Simulation summary

crystal, symmetry, case, theory, result
tetragonal beta-bismuth sesquioxide, -, "neutral oxygen vacancy (V_O), Wyckoff position 4d at (0, 0.5, 0.4), in the O-rich limit", r²SCAN, formation energy without structural relaxation 3.50 eV; ΔM_net 0.0 μB
Ti2Ge3Si, C2221, "neutral Ge vacancy, site 8c at 0.24 0.17 0.5, Ge-rich", r²SCAN, formation energy without structural relaxation 1.98 eV; ΔM_net 0.0 μB
Ni1 Pt1 Si2, "P2₁/m, no. 11", "neutral platinum vacancy (V_Pt), in the platinum-rich limit", r²SCAN, formation energy without structural relaxation 3.12 eV
B6 Fe3 Y4, "C2/m, no. 12", "neutral yttrium vacancy (V_Y), Wyckoff 4i, x = 0.44, y = 0, z = 0.23, yttrium-rich growth", r²SCAN, formation energy without structural relaxation 3.05 eV; ΔM_net 0.1 μB
Mg1 O1 Sc3, "Pm3̄m, no. 221", "neutral magnesium vacancy (V_Mg), in the magnesium-rich limit", r²SCAN, formation energy without structural relaxation 2.98 eV; ΔM_net 0.1 μB
Al1 Hf3 N1, "Cmcm, no. 63", "neutral aluminum vacancy (V_Al), in the aluminum-rich limit", r²SCAN, formation energy without structural relaxation 3.21 eV
Pb₂ZrTiO₆ (lead zirconate titanate 50/50), "P4mm, no. 99", "neutral lead vacancy (V_Pb), in the lead-rich limit", r²SCAN, formation energy without structural relaxation 5.62 eV; ΔM_net 0.0 μB
Ag2 Ba1 Cu1 O8 V2, "P1̄, no. 2", "neutral barium vacancy (Vac_Ba), in the barium-rich limit", r²SCAN, formation energy without structural relaxation 10.33 eV